Simulation summary

[Boltzmann equation in PET-MAD, on a structure that the potential relaxed and DFT didn't, with Ca's mass set to 24.3] ZnMgCaSbAs in No. 156, temperature: 300, mass of: Ca, mass: 24.3: mean lattice thermal conductivity at 300 K by the Boltzmann equation in a learned potential, with one element's mass changed = 3.43 W/(m K), lattice thermal conductivity in its best direction at 300 K by the Boltzmann equation in a learned potential, with one element's mass changed = 3.97 W/(m K), lattice thermal conductivity in its worst direction at 300 K by the Boltzmann equation in a learned potential, with one element's mass changed = 2.35 W/(m K), ratio of the best direction's lattice thermal conductivity to the worst's at 300 K by the Boltzmann equation in a learned potential, with one element's mass changed = 1.69, mean lattice thermal conductivity with one isotope of each element at 300 K by the Boltzmann equation in a learned potential, with one element's mass changed = 3.47 W/(m K), mean width of the phonons, as a share of their frequency, at 300 K by the Boltzmann equation in a learned potential, with one element's mass changed = 1.94 %